elemental silicon in C2/m was studied in PET-OMAD-S (machine-learned potential), where its conventional cell volume (16 atoms) equals 333.1 Å³.
Within PET-MAD-S 1.6 (machine-learned potential), GaAlN2 in Cm is found to have a conventional cell volume (24 atoms) of 261.6 Å³.
Al2PSb in R3m was studied in PBE, where its conventional cell volume (hexagonal axes) equals 302.6 Å³ and its number of formula units Z equals 3.
C5H5Cl3GaN in P21/c was studied in LDA, where its conventional cell volume (60 atoms) equals 780.0 Å³ and its volume per atom equals 13.00 Å³.
Within r2SCAN, Ni8CuRhAl10 in I4/mmm is found to have a conventional cell volume (Z = 2) of 480.2 Å³ and a volume per atom of 12.00 Å³.
Within PBEsol, LuN in Fm-3m is found to have a conventional cell volume of 103.7 Å³, a number of formula units Z of 4 and a volume per atom of 12.97 Å³.
Na3POS3 in Cmc21 was studied in PBE, where its conventional cell volume (32 atoms) equals 673.6 Å³.
Within PBE, K2AgP in Cmcm is found to have a conventional cell volume of 465.0 Å³ and a number of atoms in the cell of 16.
Within PBEsol, HfTiCrIr in I4/mmm is found to have a conventional cell volume (Z = 4) of 243.0 Å³ and a volume per atom of 15.19 Å³.
BaPdP in P-6m2 was studied in AM05, where its conventional cell volume (Z = 1) equals 71.25 Å³.
indium monoantimonide in P42/mnm was studied in PET-OMAD-S (machine-learned potential), where its conventional cell volume equals 292.9 Å³, its number of atoms in the cell equals 8 and its volume per atom equals 36.61 Å³.
Within MACE-MPA-0 (machine-learned potential), BaLuMn2O6 in P4/mmm is found to have a conventional cell volume (10 atoms) of 117.9 Å³.
Within r2SCAN, CaAl2 in R-3m is found to have a conventional cell volume (hexagonal axes, 9 atoms) of 223.6 Å³.
L12 ScIr3 in Pm-3m was studied in TM, where its conventional cell volume (Z = 1) equals 59.73 Å³.
Within r2SCAN, rubidium tetrachloroplatinate(II) in P4/mmm is found to have a conventional cell volume of 226.9 Å³ and a number of formula units Z of 1.
Sc4SnGeC2 in P-6m2 was studied in r2SCAN, where its conventional cell volume equals 139.6 Å³, its number of formula units Z equals 1 and its volume per atom equals 17.45 Å³.